Computed values

r2SCAN run on SnAgZr in Pnma, No. 62 finished: absorption of a small sphere in water (400 to 700 nm) = 12 μm²/μm³, absorption of a small sphere in water (700 to 1350 nm) = 5.2 μm²/μm³